Q: What does HSE06 give for Al on Si's site next to C on Si's site in 4H-SiC (space group P63mc)?
A: The pair binding energy (energy cost of separating the pair) for p-type limit, E_F = E_v is 0.23 eV, the pair binding energy (energy cost of separating the pair) for E_F = E_v + E_g/2 is 0.00 eV, the pair binding energy (energy cost of separating the pair) for n-type limit, E_F = E_c is 0.00 eV and the pair binding energy (energy cost of separating the pair) for neutral pair from neutral constituents is 0.23 eV.